Simulation summary

[r2SCAN+rVV10] ordered Ba0.5Sr0.5Bi2 in Pm: closest Bi–Bi contact distance = 3.09 Å, dNN(Sr–Bi) = 3.49 Å, dNN(Ba–Bi) = 3.56 Å